Calculated properties

PBEsol run on BaCsAs [P6̄2m] finished: unit cell volume = 341.8 Å³, number of formula units Z = 3
WC run on InLiRb₂F₆ [Fm3̄m] finished: cell volume V (Z = 4) = 593.9 Å³, volume per atom = 14.85 Å³
r2SCAN run on AlBr3 [P21/c] finished: unit-cell volume = 567.4 Å³, number of formula units Z = 4, volume per atom = 35.46 Å³
rev-vdW-DF2 run on SnGaSe₂ [P3m1] finished: conventional cell volume (8 atoms) = 226.7 Å³, volume per atom = 28.34 Å³
PBEsol run on HfAg₂Rb₂Se₄ [C222] finished: unit cell volume = 520.1 Å³, number of atoms in the cell = 18
r2SCAN run on InK₃F₆ [Pn3̄] finished: volume of the unit cell = 720.8 Å³, number of atoms in the cell = 40
LDA run on VTa2NbC4 [Pmm2] finished: cell volume V (Z = 1) = 82.26 Å³
r2SCAN+rVV10 run on double perovskite WZnBa₂O₆ finished: unit cell volume (40 atoms) = 531.6 Å³, volume per atom = 13.29 Å³
r2SCAN run on B2 TiPt [Pm-3m] finished: volume of the conventional unit cell (Z = 1) = 31.60 Å³
PBE run on Ni₃PdMg₁₀ [P6₃/mmc] finished: volume of the conventional unit cell = 507.6 Å³, number of atoms in the cell = 28, volume per atom = 18.13 Å³
PBEsol run on GeCSi₆ [Cmm2] finished: unit cell volume (Z = 2) = 299.1 Å³
PBE run on GaAlNP [R3m] finished: unit-cell volume (hexagonal axes) = 191.4 Å³, number of atoms in the cell = 12, volume per atom = 15.95 Å³